DFT results

Ta<sub>3</sub>W<sub>2</sub>Ni in P4/mmm
functional: DFT-r2SCAN
unit cell volume: 96.24 Å³
number of formula units Z: 1
volume per atom: 16.04 Å³

Sr2Cu3Al6 in P-62m
functional: DFT-r2SCAN
unit cell volume (Z = 1): 218.6 Å³
volume per atom: 19.87 Å³

Fe2CuPdTe8 in C2/m
functional: MACE-MPA-0 (machine-learned potential)
unit cell volume (24 atoms): 601.8 Å³
volume per atom: 25.08 Å³

SiGe3O8 in P-4
functional: PET-OMAD-S (machine-learned potential)
unit cell volume (12 atoms): 189.3 Å³

NbS2 in Cm
functional: PBE+D3(BJ)
unit cell volume: 110.9 Å³
number of atoms in the cell: 6

ScZr<sub>4</sub>TaSi<sub>4</sub> in P4/m
functional: DFT-PBEsol
unit cell volume: 177.4 Å³
number of atoms in the cell: 10

Fe8In in C2/m
functional: DFT-PBEsol
unit cell volume (Z = 2): 215.6 Å³

Ba2Sr3Nb4O15 in P3m1
functional: DFT-HSE06
unit cell volume: 328.2 Å³
number of formula units Z: 1
volume per atom: 13.67 Å³